Calculated properties

hexagonal Cr2VN3 in #189 by r2SCAN meta-GGA -> volume of the conventional unit cell 48.90 Å³, number of atoms in the cell 6
Ni3Sn-type LaAl3 by r²SCAN+rVV10 -> volume of the conventional unit cell (8 atoms) 177.8 Å³, volume per atom 22.22 Å³
cubic Cs2SrHgCl6 in #225 by PET-MAD-S 1.6+D3(BJ) (machine-learned potential) -> volume of the conventional unit cell 1304 Å³, number of atoms in the cell 40, volume per atom 32.59 Å³
monoclinic ordered SiTe1.5S0.5 in #8 by rVV10 -> volume of the conventional unit cell (12 atoms) 394.2 Å³
MgCdS2 in R3m by PET-OMAD-S (machine-learned potential) -> volume of the conventional unit cell (hexagonal axes, 12 atoms) 283.5 Å³
monoclinic In2HfBr2I4 in #12 by MACE-MPA-0 (machine-learned potential) -> volume of the conventional unit cell (18 atoms) 739.3 Å³
Mg2GeSiSb4 in I-4 by DFT (PBEsol) -> volume of the conventional unit cell 487.7 Å³, number of atoms in the cell 16
orthorhombic TbAl4 in #74 by MACE-MPA-0 (machine-learned potential) -> volume of the conventional unit cell 380.9 Å³, number of formula units Z 4